DFT results

According to r²SCAN, TiCoGa2 in Cmcm has an energy above hull of 80 meV/atom, a cohesive energy of 4.15 eV/atom, a states at Fermi level of 0.48 per eV per atom, an unenhanced Sommerfeld coefficient of 4.52 mJ/(mol K²) and a density of 7.33 g/cm³. According to PBEsol+DMFT, the Ti-Co-Au-Al compound Ti4CoAu8Al3 in P4/mmm, #123 (under an applied pressure of 8 GPa) has an electronic heat capacity coefficient γ of 76.00 mJ/(mol K²). At the r²SCAN level, ZrCoP (zirconium cobalt phosphide) in Pnma, #62 shows an energy above hull of 0.0 meV/atom, a cohesive energy of 5.74 eV/atom, a states at Fermi level of 0.14 per eV per atom, an unenhanced Sommerfeld coefficient of 0.99 mJ/(mol K²) and a density of 7.27 g/cm³. According to r2SCAN+rVV10, Sn6AsSe3S2 in C2/m, #12 has an energy above hull of 69 meV/atom, a cohesive energy of 3.54 eV/atom, a states at Fermi level of 0.28 per eV per atom, an unenhanced Sommerfeld coefficient of 7.9 mJ/(mol K²), a density of 5.97 g/cm³ and a formation energy with spin-orbit coupling of -0.350 eV/atom. According to r²SCAN, V4AlC2P in P-6m2, #187 has an energy above hull of 26 meV/atom, a cohesive energy of 5.80 eV/atom, a states at Fermi level of 0.41 per eV per atom, an unenhanced Sommerfeld coefficient of 7.84 mJ/(mol K²) and a density of 5.18 g/cm³. According to r²SCAN, Sc2W4Si5 in Ibam has an energy above hull of 37 meV/atom, a cohesive energy of 6.25 eV/atom, a states at Fermi level of 0.43 per eV per atom, an unenhanced Sommerfeld coefficient of 11.1 mJ/(mol K²), a density of 9.61 g/cm³ and a formation energy with spin-orbit coupling of -0.481 eV/atom. According to r²SCAN, the Pd-Cu-Au compound PdCu4Au in F-43m, #216 has an energy above hull of 68 meV/atom, a cohesive energy of 3.88 eV/atom, a states at Fermi level of 0.48 per eV per atom, an unenhanced Sommerfeld coefficient of 6.84 mJ/(mol K²), a density of 11.84 g/cm³ and a formation energy with spin-orbit coupling of -0.034 eV/atom. At the r2SCAN, harmonic, at constant volume level, Cu4Te5S in Pmmn (element: Cu) shows a harmonic heat capacity at 298 K by r2SCAN of 241 J/(mol K).